Q: What does r²SCAN give for the Mössbauer signal from 121Sb nuclei in Pd4SbP (space group Cmc21, #36)?
A: The isomer shift against InSb (Sb) is 0.40 mm/s, the quadrupole coupling (Sb) is 3.20 mm/s, the field gradient Vzz (Sb) is -7.30 ×10²¹ V/m² and the field gradient's asymmetry (Sb) is 0.03.

Task: estimate the r2SCAN+rVV10 result for the 121Sb Mössbauer spectrum of CdSnSbP (space group Cc).
Answer: isomer shift against InSb (Sb) -0.07 mm/s, quadrupole coupling (Sb) 11.59 mm/s, field gradient Vzz (Sb) -26.4 ×10²¹ V/m² and field gradient's asymmetry (Sb) 0.61